| Compound | Symmetry | Case | Method | Remark | E_form (E_F at midgap) [eV] |
|---|---|---|---|---|---|
| Ag2CdSiSe3S | Cm | interstitial H, in the growth that favours it most | r2SCAN+rVV10 with HSE06 band edges | - | 1.46 |
| orthorhombic Ba1 H1 I1 O1 | Pnma | Ba-site K, growth conditions giving the lowest defect formation energy | r2SCAN+rVV10 with HSE06 band edges | further charges may be stable | 0.28 |